AgGaSnS4 [I-4, tetragonal]
functional: r2SCAN+rVV10
unit cell volume: 330.7 Å³
number of atoms in the cell: 14

SrSn2O3 [P4/nmm, tetragonal]
functional: rev-vdW-DF2
volume of the unit cell: 256.6 Å³
number of formula units Z: 2

Ta2MoSi6 [C222, orthorhombic]
functional: TPSS
conventional cell volume (18 atoms): 252.5 Å³

ScB2N3 [P6_3/m, hexagonal]
functional: r2SCAN+rVV10
volume of the unit cell: 120.2 Å³
number of formula units Z: 2

Sr3CuAg2As3 [R32, rhombohedral]
functional: PET-OMAD-S (machine-learned potential)
unit cell volume (hexagonal axes, 27 atoms): 639.7 Å³

CaGe2F6 [Fdd2, orthorhombic]
functional: DFT (PBE)
cell volume V (Z = 8): 1926 Å³
volume per atom: 26.75 Å³

Sc2Rh5B2Te [P4/mbm, tetragonal]
functional: DFT (PBEsol)
unit-cell volume (20 atoms): 275.2 Å³

Zn2GeSiN4 [I-4, tetragonal]
functional: PET-OMat-S (machine-learned potential)
unit-cell volume (16 atoms): 177.7 Å³

CdZnO2 [R3m, rhombohedral]
functional: DFT-LDA
cell volume V (hexagonal axes): 160.0 Å³
number of formula units Z: 3
volume per atom: 13.33 Å³

RuC2O2F2 [Cmce, orthorhombic]
functional: optB86b-vdW
conventional cell volume: 450.0 Å³
number of formula units Z: 4
volume per atom: 16.07 Å³

Cr2MnN [C222_1, orthorhombic]
functional: DFT (r2SCAN)
unit cell volume (16 atoms): 187.2 Å³

Na2ScBO4 [I-4, tetragonal]
functional: optPBE-vdW
unit cell volume: 192.9 Å³
number of formula units Z: 2

WZrS3Te [P-6m2, hexagonal]
functional: PBE+D3(BJ)
unit cell volume (Z = 2): 244.6 Å³
volume per atom: 20.38 Å³

zincblende AlP
functional: DFT-LDA
volume of the unit cell: 161.4 Å³
number of formula units Z: 4

Ag2AuSn [F-43m]
functional: LAK
unit cell volume (16 atoms): 336.1 Å³

HgZn3S3Se [P3m1, trigonal]
functional: DFT-LDA
cell volume: 164.5 Å³
number of formula units Z: 1